Computed values

We ran r²SCAN on tetragonal Ti6Ga2N in No. 139 and found that its ρ is 5.49 g/cm³.
When monoclinic BaCu2Ga2 in No. 15 is calculated with r²SCAN, the ρ is 6.19 g/cm³, the energy above the convex hull of competing phases is 36 meV/atom, the energy of cohesion is 3.41 eV atom⁻¹ and the DOS at the Fermi level is 0.30 per eV per atom.